Zr₅Al₂C₃ (R3̄m, No. 166) / GGA-PBEsol / unit cell volume (hexagonal axes, Z = 3) 485.9 Å³
NaMgP (P4/nmm, No. 129) / PET-MAD-S 1.6 (machine-learned potential) / unit cell volume (Z = 2) 127.4 Å³
LaLuTe₃ (Cmcm, No. 63) / GGA-PBE / unit cell volume 664.2 Å³ / number of atoms in the cell 20
Rb₂LiPS₄ (C2/c, No. 15) / r²SCAN / unit cell volume (Z = 4) 893.1 Å³
PtS₂ (P3̄m1, No. 164) / optB88-vdW (remark: doubtful: it relaxed to a cell whose proportions differ from the given one's by over 8%) / unit cell volume 57.42 Å³ / number of atoms in the cell 3 / volume per atom 19.14 Å³
NiAgCu₂In₂ (P6̄m2, No. 187) / GGA-PBE / unit cell volume 97.65 Å³ / number of formula units Z 1 / volume per atom 16.27 Å³
HfPdGa (P63/mmc) / r²SCAN / unit cell volume (Z = 2) 100.7 Å³ / volume per atom 16.79 Å³
Bi2Ge3Te6 (R3m) / vdW-DF-cx / unit cell volume (hexagonal axes, Z = 3) 980.4 Å³ / volume per atom 29.71 Å³
MoWO₆ (P4mm, No. 99) / SevenNet-l3i5 (machine-learned potential) / unit cell volume 116.4 Å³ / number of formula units Z 1
LiH2(BH4) (I41md) / HSE / unit cell volume 272.0 Å³ / number of atoms in the cell 32
KPb₂Cl₅ (P2₁/c, No. 14) / rVV10 / unit cell volume 883.8 Å³ / number of atoms in the cell 32
GaAlIr₂Te₈ (P2/m, No. 10) / r²SCAN+D4 / unit cell volume 305.0 Å³ / number of formula units Z 1